Calculated properties

HSEsol run on BiHf2O6Rb (Amm2) finished: conventional cell volume (20 atoms) = 280.4 Å³, volume per atom = 14.02 Å³
r2SCAN+rVV10 run on AgCuIn2Te4 (I-4) finished: conventional cell volume (16 atoms) = 505.1 Å³